Computed values

## CrMo₄Nb₃ (P4/mmm)
r²SCAN results
unscreened Drude plasma energy: 6.99 eV
minimum unscreened plasma energy over polarizations: 6.13 eV
lowest-energy plasmon: 11.19 eV
plasmonic quality factor −ε1/ε2 at 633 nm: 0.22
absorptance averaged over the solar spectrum in the opaque limit: 32 %
T_lum (film thickness 10 nm): 15 %

## molybdenite (molybdenum(IV) sulfide) (P6₃/mmc), aluminum at an interstitial site
DD-RSH-CAM results
remark: further charges may be stable
zero-phonon line energy E_ZPL for capture of an electron by the defect with charge +2: 1.06 eV
reorganisation energy λ for electron capture by a centre of charge +2: 0.03 eV
emission peak energy for radiative electron capture in charge state +2: 1.03 eV
300 K emission peak width (FWHM) for capture of a CBM electron by the +2 charge state: 0.09 eV

## LiO(101̄2)/InGaSb₂(112) [zincblende (110)] stack
r2SCAN+rVV10 results
W_sep: 1.30 J/m2
minimum interfacial distance: 1.95 Å
interface dipole potential step ΔV: -0.50 eV

## C₂₀H₁₄N₂ (P1̄), at 1 GPa
vdW-DF2 results
hole effective mass (harmonic mean over directions): 2.929 mₑ